- orthorhombic Cu3SbS2Te2 (Cmm2): PET-OMat-S (machine-learned potential) unit cell volume 366.8 Å³, number of atoms in the cell 16
- hexagonal Ir6TaGeSi (P-6): MACE-MPA-0 (machine-learned potential) unit cell volume (9 atoms) 130.3 Å³
- Rb2K2OBr2 (I4/mmm): DFT-PBEsol unit cell volume (Z = 2) 453.9 Å³, volume per atom 32.42 Å³
- rhombohedral HfSnO4 (R-3m): SevenNet-l3i5 (machine-learned potential) unit cell volume (hexagonal axes, 18 atoms) 201.0 Å³
- TaPd2 (Immm): DFT-HSE06 unit cell volume 93.08 Å³, number of formula units Z 2
- rhombohedral PbMgS2 (R-3m): DFT-r2SCAN unit cell volume (hexagonal axes, Z = 3) 264.6 Å³, volume per atom 22.05 Å³
- orthorhombic Ba(OH)2·H2O (Pmc21): DFT-PBE unit cell volume 197.0 Å³, number of formula units Z 2
- hexagonal GaTe: rev-vdW-DF2 unit cell volume (Z = 4) 246.1 Å³